At the r²SCAN level, Hf2ZrV9 (space group R-3m) shows a 5d-projected electron count per Hf site in the occupied bands of 3.1, an occupied Hf 5d band center relative to the Fermi level of -1.28 eV, a 4d-projected electron count per Zr site in the occupied bands of 3.0, an occupied Zr 4d band center relative to the Fermi level of -1.44 eV, a 3d-projected electron count per V site in the occupied bands of 4.0 and an occupied V 3d band center relative to the Fermi level of -1.32 eV.
At the HSE06 level, CNS2F5 (space group P-1) shows a calculated smallest direct gap of 4.52 eV and a bandgap calculated with spin–orbit coupling (SOC) of 4.45 eV.
At the rVV10 level, CGa4Cl6O (space group R3m) (remark: without LO-TO splitting) shows an ω_max(Γ) of 2115 1/cm.
At the r2SCAN+D3(BJ) level, ordered Sn0.125Ge0.75Si0.125 (space group I-4) shows a volume per atom of 23.5 Å3/atom.